Calculated properties

formula & symmetry & functional & remark & result \\
\hline
InGa₃ & I4̄2d & r²SCAN+rVV10 & - & magnetic moment 0.00 μB/formula unit \\
Sm2O2(CO3) & Pbcn & r2SCAN & 4f moments left out & total spin moment 0.00 μB/formula unit \\
Hf₂Co₅AlB₂ & P4/mbm & r2SCAN & - & total spin moment 1.46 μB/formula unit \\
TlBiNiMnO₆ & P1̄ & r²SCAN+U & - & total magnetic moment 5.0 μB per formula unit \\
Y6InAl2 & Immm & r2SCAN & - & total magnetic moment 0.00 μB per formula unit \\
poitevinite (CuSO₄·H₂O) & - & r²SCAN+rVV10 & - & total magnetic moment per formula unit 0.00 μB \\
SrScO(BO3) & Pnma & r2SCAN & - & magnetic moment 0.00 μB/formula unit \\
K2TiP2 & Ibam & r2SCAN & - & magnetic moment per formula unit 0.00 μB \\
Ca₃Au₂Bi₂ & Immm & r²SCAN+rVV10 & - & net magnetic moment 0.00 μB/formula unit \\
Zr3Pd5In & P4/nmm & r2SCAN & - & magnetic moment 0.00 μB/formula unit \\
Rb₃YF₆ & I4/mmm & r2SCAN & - & net moment 0.00 μB/formula unit \\
Fe₂CoAs₂P₄ & P1̄ & r2SCAN & - & magnetic moment per formula unit 0.00 μB \\
WMoNi₄Ir₂ & P4/mmm & r2SCAN & - & net magnetic moment 0.00 μB per formula unit \\
CdMn₂SSe₂ & Imm2 & PBEsol+SOC & not the ground state & total spin moment 10.00 μB per formula unit \\
FeCr₅S₈ & P2/m & r2SCAN & - & magnetic moment 12.00 μB per formula unit \\
AlVO₃ & P1̄ & r²SCAN+U & - & total magnetic moment 0.00 μB per formula unit \\